First-principles data

formula & symmetry & system & method & cell volume per atom [Å³/atom] \\
\hline
Ba$_2$RhPd & #160 & +1.5% uniaxial strain along [1-100] & DFT-PBEsol & 35.9 \\
CaRh$_2$In$_2$ & #127 & - & DFT-r2SCAN & 19.0 \\
Mn$_3$TiN$_4$ & #121 & - & DFT-r2SCAN & 11.4 \\
Ca$_2$Ac & #164 & - & DFT-r2SCAN & 43.8 \\
TlScF$_6$ & #148 & - & DFT-PBEsol & 16.0 \\
MnFeCoSi & #216 & - & DFT-r2SCAN & 10.8 \\
CsYCdI$_6$ & #149 & - & r2SCAN+rVV10 & 48.6 \\
PbTiSe$_3$ & #221 & - & DFT (LDA) & 23.4 \\